| Compound | System | Functional | Remark | Diffusion barrier in the (0 0 1) plane [eV] |
|---|---|---|---|---|
| SiC | In migration by the interstitial mechanism, 4H, charge +1 | CCSD(T) embedded in RPA+ | The program warned of gap_may_close; this method missed its lab check | 3.32 |